Computed values

Compound  Symmetry  Case  Method  Result
Sr2YBiO2Te3  Cm, No. 8  -2.4% (001) biaxial strain  GGA-PBEsol  volume 26.0 A^3/atom
Cu4Ag2Au5  C2/m  -  r²SCAN  ħω_p 7.73 eV; RMS Fermi velocity 11.4 ×10⁵ m/s; bulk resistivity × electron mean free path 9.59 ×10⁻¹⁶ Ω m²; minimum plasma frequency 7.41 eV; maximum plasma frequency 8.00 eV; ρ0λ along the best axis 8.91 ×10⁻¹⁶ Ω m²